First-principles data

KBiSe2 (space group R-3m) by r2SCAN and r2SCAN+rVV10 → electronic contribution to the dielectric constant 8.19, ionic dielectric constant ε_ion 27.1, refraction index 2.86, birefringence magnitude 0.905, below-bandgap Fresnel reflectance 0.233, αel 20.2 Å³ per formula unit
PtNa2O2 (space group Immm) by DFT-HSE06 → electronic contribution to the dielectric constant 3.83, refraction index 1.96, birefringence magnitude 0.384, below-bandgap Fresnel reflectance 0.105, αel 7.84 Å³ per formula unit